## Cs5NaSe3 in Amm2
r2SCAN+rVV10 results
magnetic moment: 0.00 μB/formula unit